At the r2SCAN + SOC level, Li2BaGeTe4 [I-42m] shows an energy separation of the spin-split valence bands of 0.00 meV, a coefficient α of the SOC-induced valence-band spin splitting of 0.08 eV Å and a conduction-band spin splitting Δ_c of 0.00 meV.
At the r2SCAN + SOC level, K2Li2TeSe [P4mm] shows an energy separation of the spin-split valence bands of 0.00 meV and a conduction-band spin splitting Δ_c of 0.00 meV.
According to r2SCAN + SOC, Sr8AsP3Br4 [R-3m] has an energy separation of the spin-split valence bands of 0.00 meV, a coefficient α of the SOC-induced valence-band spin splitting of 0.00 eV Å, a conduction-band spin splitting Δ_c of 0.00 meV and a conduction-band spin-splitting coefficient α of 0.00 eV Å.
At the r2SCAN + SOC level, Tl2PbCeSe4 [P2/m] shows an energy separation of the spin-split valence bands of 0.00 meV, a coefficient α of the SOC-induced valence-band spin splitting of 0.00 eV Å, a conduction-band spin splitting Δ_c of 0.00 meV and a conduction-band spin-splitting coefficient α of 0.00 eV Å.
According to r2SCAN + SOC, SnCl4·5H2O [C2/c] has an energy separation of the spin-split valence bands of 0.00 meV, a coefficient α of the SOC-induced valence-band spin splitting of 0.00 eV Å, a conduction-band spin splitting Δ_c of 0.00 meV and a conduction-band spin-splitting coefficient α of 0.00 eV Å.
At the r2SCAN + SOC level, C2H2F3NO [P2_12_12_1] shows an energy separation of the spin-split valence bands of 2 meV and a conduction-band spin splitting Δ_c of 0.00 meV.
According to r2SCAN + SOC, LuBiO3 [R-3] has an energy separation of the spin-split valence bands of 0.00 meV, a coefficient α of the SOC-induced valence-band spin splitting of 0.00 eV Å, a conduction-band spin splitting Δ_c of 0.00 meV and a conduction-band spin-splitting coefficient α of 0.00 eV Å.
At the r2SCAN + SOC level, RbPbGaF6 [P312] shows an energy separation of the spin-split valence bands of 8 meV and a conduction-band spin splitting Δ_c of 0.00 meV.
According to r2SCAN + SOC, ZnCr2O7 [P2_1] has an energy separation of the spin-split valence bands of 5 meV and a conduction-band spin splitting Δ_c of 0.00 meV.
At the r2SCAN + SOC level, K2S3O6 [Pnma] shows an energy separation of the spin-split valence bands of 0.00 meV, a coefficient α of the SOC-induced valence-band spin splitting of 0.00 eV Å, a conduction-band spin splitting Δ_c of 0.00 meV and a conduction-band spin-splitting coefficient α of 0.00 eV Å.
According to r2SCAN + SOC, Li2TaSbO6 [R3] has an energy separation of the spin-split valence bands of 2 meV, a conduction-band spin splitting Δ_c of 0.00 meV and a conduction-band spin-splitting coefficient α of 0.08 eV Å.
According to r2SCAN + SOC, Y2H2TeSe [P-3m1] has an energy separation of the spin-split valence bands of 0.00 meV, a coefficient α of the SOC-induced valence-band spin splitting of 0.00 eV Å, a conduction-band spin splitting Δ_c of 0.00 meV and a conduction-band spin-splitting coefficient α of 0.00 eV Å.
At the r2SCAN + SOC level, Ru2Si3 [Pbcn] shows an energy separation of the spin-split valence bands of 0.00 meV, a coefficient α of the SOC-induced valence-band spin splitting of 0.00 eV Å, a conduction-band spin splitting Δ_c of 0.00 meV and a conduction-band spin-splitting coefficient α of 0.00 eV Å.
At the r2SCAN + SOC level, Cs2UO2Se2 [C2/m] shows an energy separation of the spin-split valence bands of 0.00 meV, a coefficient α of the SOC-induced valence-band spin splitting of 0.00 eV Å, a conduction-band spin splitting Δ_c of 0.00 meV and a conduction-band spin-splitting coefficient α of 0.00 eV Å.
According to r2SCAN + SOC, Tl3TiOF5 [P1] has an energy separation of the spin-split valence bands of 0.00 meV and a conduction-band spin splitting Δ_c of 40 meV.
At the r2SCAN + SOC level, La2MoO6 [I-42m] shows an energy separation of the spin-split valence bands of 0.00 meV and a conduction-band spin splitting Δ_c of 0.00 meV.
At the r2SCAN + SOC level, GaSe2 [P-1] shows an energy separation of the spin-split valence bands of 0.00 meV, a coefficient α of the SOC-induced valence-band spin splitting of 0.00 eV Å, a conduction-band spin splitting Δ_c of 0.00 meV and a conduction-band spin-splitting coefficient α of 0.00 eV Å.
At the r2SCAN + SOC level, Na3BS3 [C2/c] shows an energy separation of the spin-split valence bands of 0.00 meV, a coefficient α of the SOC-induced valence-band spin splitting of 0.00 eV Å, a conduction-band spin splitting Δ_c of 0.00 meV and a conduction-band spin-splitting coefficient α of 0.00 eV Å.
At the r2SCAN + SOC level, AgSe2Cl [P2_1/c] shows an energy separation of the spin-split valence bands of 0.00 meV, a coefficient α of the SOC-induced valence-band spin splitting of 0.00 eV Å, a conduction-band spin splitting Δ_c of 0.00 meV and a conduction-band spin-splitting coefficient α of 0.00 eV Å.
According to r2SCAN + SOC, Ba3BAsS7 [Pnma] has an energy separation of the spin-split valence bands of 0.00 meV, a coefficient α of the SOC-induced valence-band spin splitting of 0.00 eV Å, a conduction-band spin splitting Δ_c of 0.00 meV and a conduction-band spin-splitting coefficient α of 0.00 eV Å.
At the r2SCAN + SOC level, RbCN3O6 [P2_1/c] shows an energy separation of the spin-split valence bands of 0.00 meV, a coefficient α of the SOC-induced valence-band spin splitting of 0.00 eV Å, a conduction-band spin splitting Δ_c of 0.00 meV and a conduction-band spin-splitting coefficient α of 0.00 eV Å.
According to r2SCAN + SOC, KNbSiO5 [C2/c] has an energy separation of the spin-split valence bands of 0.00 meV, a coefficient α of the SOC-induced valence-band spin splitting of 0.00 eV Å, a conduction-band spin splitting Δ_c of 0.00 meV and a conduction-band spin-splitting coefficient α of 0.00 eV Å.
According to r2SCAN + SOC, CdAs [Pbca] has an energy separation of the spin-split valence bands of 0.00 meV, a coefficient α of the SOC-induced valence-band spin splitting of 0.00 eV Å, a conduction-band spin splitting Δ_c of 0.00 meV and a conduction-band spin-splitting coefficient α of 0.00 eV Å.
According to r2SCAN + SOC, CsPO2F2 [Pnma] has an energy separation of the spin-split valence bands of 0.00 meV, a coefficient α of the SOC-induced valence-band spin splitting of 0.00 eV Å, a conduction-band spin splitting Δ_c of 0.00 meV and a conduction-band spin-splitting coefficient α of 0.00 eV Å.
At the r2SCAN + SOC level, siliceous ferrierite (SiO2) [Immm] shows an energy separation of the spin-split valence bands of 0.00 meV, a coefficient α of the SOC-induced valence-band spin splitting of 0.00 eV Å, a conduction-band spin splitting Δ_c of 0.00 meV and a conduction-band spin-splitting coefficient α of 0.00 eV Å.
At the r2SCAN + SOC level, Mo3Te4Se2 [P-6m2] shows an energy separation of the spin-split valence bands of 220 meV and a conduction-band spin splitting Δ_c of 16 meV.
According to r2SCAN + SOC, CsInAl2Br8 [R-3] has an energy separation of the spin-split valence bands of 0.00 meV, a coefficient α of the SOC-induced valence-band spin splitting of 0.00 eV Å, a conduction-band spin splitting Δ_c of 0.00 meV and a conduction-band spin-splitting coefficient α of 0.00 eV Å.
According to r2SCAN + SOC, Bi2ZnS4 [C2/m] has an energy separation of the spin-split valence bands of 0.00 meV, a coefficient α of the SOC-induced valence-band spin splitting of 0.00 eV Å, a conduction-band spin splitting Δ_c of 0.00 meV and a conduction-band spin-splitting coefficient α of 0.00 eV Å.
According to r2SCAN + SOC, CeAs2O6F2 [P-3m1] has an energy separation of the spin-split valence bands of 0.00 meV, a coefficient α of the SOC-induced valence-band spin splitting of 0.00 eV Å, a conduction-band spin splitting Δ_c of 0.00 meV and a conduction-band spin-splitting coefficient α of 0.00 eV Å.
At the r2SCAN + SOC level, Cs2YbBr4 [I4/mmm] shows an energy separation of the spin-split valence bands of 0.00 meV, a coefficient α of the SOC-induced valence-band spin splitting of 0.00 eV Å, a conduction-band spin splitting Δ_c of 0.00 meV and a conduction-band spin-splitting coefficient α of 0.00 eV Å.
According to r2SCAN + SOC, Ag5AsSe4 [P1] has an energy separation of the spin-split valence bands of 35 meV, a coefficient α of the SOC-induced valence-band spin splitting of 0.20 eV Å, a conduction-band spin splitting Δ_c of 0.00 meV and a conduction-band spin-splitting coefficient α of 0.11 eV Å.
According to r2SCAN + SOC, BaZnOS [Pca2_1] has an energy separation of the spin-split valence bands of 4 meV, a coefficient α of the SOC-induced valence-band spin splitting of 0.06 eV Å and a conduction-band spin splitting Δ_c of 0.00 meV.